First-principles data

Al_Hf-Si_Hf in m-hafnium(IV) oxide was studied in DFT-r2SCAN (remark: some electrons of Al_Hf–Si_Hf(-3) may be the host's own), where its metastable trap level Et − Ev (3-/2-) equals 4.39 eV.